Calculated properties

crystal  space group  theory  result
scandium nickel boride ScNiB₂  Pnma  DFT (r2SCAN)  Bader partial charge averaged over Sc sites 1.65 e; Bader partial charge averaged over Ni sites -0.32 e; Bader partial charge averaged over B sites -0.67 e
AgGaAl  C2/m  DFT (r2SCAN)  Bader partial charge averaged over Ag sites -0.50 e; Bader partial charge averaged over Ga sites -0.38 e; Bader partial charge averaged over Al sites 0.88 e
intermetallic ScNbIr₂Bi₂  Pmn2₁  DFT (r2SCAN)  Bader partial charge averaged over Sc sites 1.59 e; Bader partial charge averaged over Nb sites 1.39 e; Bader partial charge averaged over Ir sites -1.55 e; Bader partial charge averaged over Bi sites 0.06 e
uranium rhodium boride URh₃B  Pm3̄m  DFT (r2SCAN)  Bader partial charge averaged over U sites 1.63 e; Bader partial charge averaged over Rh sites -0.53 e; Bader partial charge averaged over B sites -0.04 e
magnesium manganese arsenide MgMnAs  P4/nmm  DFT (r2SCAN)  Bader partial charge averaged over Mg sites 1.60 e; Bader partial charge averaged over Mn sites 0.29 e; Bader partial charge averaged over As sites -1.88 e
strontium rhodium oxide SrRhO₃  I4/mcm  DFT (r2SCAN)  Bader partial charge averaged over Sr sites 1.63 e; Bader partial charge averaged over Rh sites 1.62 e; Bader partial charge averaged over O sites -1.08 e
P₂Te  C2/m  r2SCAN+rVV10  Bader partial charge averaged over P sites -0.03 e; Bader partial charge averaged over Te sites 0.06 e
LiMg2AlS4  Pmn21  DFT (r2SCAN)  Bader partial charge averaged over Li sites 0.89 e; Bader partial charge averaged over Mg sites 1.68 e; Bader partial charge averaged over Al sites 2.36 e; Bader partial charge averaged over S sites -1.65 e
B2SeS2  I41md  DFT (r2SCAN)  Bader partial charge averaged over B sites 1.33 e; Bader partial charge averaged over Se sites -0.54 e; Bader partial charge averaged over S sites -1.06 e
Nd₂AuP₂O  C2/m  DFT (r2SCAN)  Bader partial charge averaged over Nd sites 1.91 e; Bader partial charge averaged over Au sites -0.54 e; Bader partial charge averaged over P sites -0.94 e; Bader partial charge averaged over O sites -1.39 e
Nb4CrSi3  I4/mcm  DFT (r2SCAN)  Bader partial charge averaged over Nb sites 0.80 e; Bader partial charge averaged over Cr sites 0.43 e; Bader partial charge averaged over Si sites -1.21 e
intermetallic Mn₂CrAl  Fm3̄m  DFT (r2SCAN)  Bader partial charge averaged over Mn sites -0.18 e; Bader partial charge averaged over Cr sites 0.11 e; Bader partial charge averaged over Al sites 0.25 e
YbCrTeO6  P-31c  r2SCAN+U  Bader partial charge averaged over Yb sites 2.25 e; Bader partial charge averaged over Cr sites 1.90 e; Bader partial charge averaged over Te sites 3.43 e; Bader partial charge averaged over O sites -1.26 e
intermetallic LaNi₂Ga₃  Cmcm  DFT (r2SCAN)  Bader partial charge averaged over La sites 1.37 e; Bader partial charge averaged over Ni sites -0.48 e; Bader partial charge averaged over Ga sites -0.13 e
CuCd₂(AsO₄)₂  P1̄  r2SCAN+U  Bader partial charge averaged over Cu sites 1.26 e; Bader partial charge averaged over Cd sites 1.41 e; Bader partial charge averaged over As sites 2.81 e; Bader partial charge averaged over O sites -1.21 e
calcium tantalum molybdenum oxide Ca₂TaMoO₆  P2₁/c  r2SCAN+U  Bader partial charge averaged over Ca sites 1.60 e; Bader partial charge averaged over Ta sites 2.98 e; Bader partial charge averaged over Mo sites 1.98 e; Bader partial charge averaged over O sites -1.36 e
Ti4NbZn  C2/m  DFT (r2SCAN)  Bader partial charge averaged over Ti sites 0.60 e; Bader partial charge averaged over Nb sites -1.05 e; Bader partial charge averaged over Zn sites -1.36 e
cerium tin oxide Ce₂SnO₂  I4/mmm  DFT (r2SCAN)  Bader partial charge averaged over Ce sites 1.94 e; Bader partial charge averaged over Sn sites -1.26 e; Bader partial charge averaged over O sites -1.31 e
strontium actinium iron oxide SrAc₃Fe₄O₁₂  Amm2  r2SCAN+U  Bader partial charge averaged over Sr sites 1.63 e; Bader partial charge averaged over Fe sites 1.91 e; Bader partial charge averaged over Ac sites 2.29 e; Bader partial charge averaged over O sites -1.34 e
CaMnGe₂O₇  C2  r2SCAN+U  Bader partial charge averaged over Ca sites 1.62 e; Bader partial charge averaged over Mn sites 2.10 e; Bader partial charge averaged over Ge sites 2.49 e; Bader partial charge averaged over O sites -1.24 e
C₁₄H₁₆N₁₄Zn  C2/m  r2SCAN+rVV10  Bader partial charge averaged over Zn sites 1.35 e; Bader partial charge averaged over C sites 0.62 e; Bader partial charge averaged over N sites -0.87 e; Bader partial charge averaged over H sites 0.13 e
cesium lithium manganese sulfide CsLiMnS₂  I4̄m2  DFT (r2SCAN)  Bader partial charge averaged over Cs sites 0.81 e; Bader partial charge averaged over Li sites 0.87 e; Bader partial charge averaged over Mn sites 1.12 e; Bader partial charge averaged over S sites -1.40 e
lithium manganese nitride Li₃MnN₂  Cmcm  DFT (r2SCAN)  Bader partial charge averaged over Li sites 0.87 e; Bader partial charge averaged over Mn sites 0.84 e; Bader partial charge averaged over N sites -1.72 e
CeIr2B2C  I4/mmm  DFT (r2SCAN)  Bader partial charge averaged over Ce sites 1.77 e; Bader partial charge averaged over Ir sites -0.62 e; Bader partial charge averaged over B sites 0.85 e; Bader partial charge averaged over C sites -2.23 e